Calculated properties

r2SCAN+U run on Ce7BBr12 (R-3) finished: electron effective mass = 2.40 m0
r2SCAN+rVV10 run on NH4NaS (R-3m, no. 166) finished: electron effective mass = 0.37 m0
r2SCAN run on Ba2Ag5LaSe5S (Cm, no. 8) finished: electron effective mass = 0.63 m0
N12 run on Sr2MnHgO2Se2 (Cm, no. 8) finished: electron effective mass = 0.21 m0
PBEsol run on Ca2CdH6 (Fm-3m) (remark: doubtful: the gap is so narrow that the bands may be inverted) finished: electron effective mass = 0.53 m0
PBEsol run on Ba3ZrTi2O9 (Pmm2, no. 25), (010) in-plane biaxial strain of +2% finished: electron effective mass = 0.76 m0
r2SCAN+rVV10 run on BaZrS3 (P63/mmc) finished: electron effective mass = 0.19 m0
r2SCAN+U run on RaLaNiRuO6 (I-4, no. 82) finished: electron effective mass = 7.10 m0
r2SCAN run on Zr2FePtSb2 (I-42d, no. 122) finished: electron effective mass = 2.10 m0
TASK run on ordered Mg0.5Hg0.5O (R-3m, no. 166) finished: electron effective mass = 0.55 m0
GLLB-SC run on Na3Ba3P2Bi (P-62m, no. 189), at p = 3 GPa finished: electron effective mass = 0.33 m0
r2SCAN run on Al2Se3 (Pna21, no. 33) (remark: doubtful) finished: electron effective mass = 0.17 m0
r2SCAN run on Cm2SnS5 (Pbam) finished: electron effective mass = 0.24 m0
r2SCAN+rVV10 run on Tl2PbIn2Cl6 (C2/m, no. 12) finished: electron effective mass = 0.48 m0
r2SCAN run on Rb2SiP4O13 (P-1, no. 2) finished: electron effective mass = 0.53 m0
r2SCAN+rVV10 run on Rb5SbO4Br2 (Amm2) finished: electron effective mass = 0.53 m0